{"formula": "orthorhombic CeRhSn2", "sg": "Cmcm, No. 63", "xc": "r2SCAN", "unit-cell volume (32 atoms) [Å³]": 763.2}